{"compound": "AlCuHg2Te4", "space_group": "Pmn21, no. 31", "system": "N_Te, Wyck. 2a, frac. coords. 0 0.14 0.65, most defect-favoring growth limit", "method": "r²SCAN+rVV10 with HSE06 band edges", "formation energy with Fermi level at valence band top (charge 0) [eV]": 4.13, "formation energy with Fermi level at valence band top (charge -1) [eV]": 4.17}
{"compound": "AsCY4", "space_group": "C2/c, no. 15", "method": "r²SCAN+rVV10", "energy above hull [meV/atom]": 94, "cohesive energy [eV/atom]": 5.42, "density [g/cm³]": 4.78}